First-principles data

K3SbTe3 (R3m)
functional: HSE06
theoretical VBM–CBM gap: 1.68 eV

tricarbon disulfide (C3S2) (Cmce), under 1 GPa
functional: r²SCANh
theoretical VBM–CBM gap: 2.48 eV

Ru4Ga (I4/m)
functional: HSE06
theoretical VBM–CBM gap: 0.00 eV

TiAgZnAl (F-43m)
functional: AM05
theoretical VBM–CBM gap: 0.00 eV

Ta2Zr2In2AlGa (P4mm), 1 + 1 superlattice
functional: HSE06
theoretical VBM–CBM gap: 0.00 eV

Cr4Ru (I4/m), -1% biaxial strain parallel to (001)
functional: HSE06
theoretical VBM–CBM gap: 0.00 eV

Y3Au2CuAl3 (P-62m)
functional: HISS
theoretical VBM–CBM gap: 0.00 eV

YGaSnSi (P4/mmm)
functional: WC
theoretical VBM–CBM gap: 0.00 eV